First-principles data

tetragonal Y2VPO8 (I-4m2, no. 119)
functional: r2SCAN
unit cell volume: 304.1 Å³
number of formula units Z: 2
volume per atom: 12.67 Å³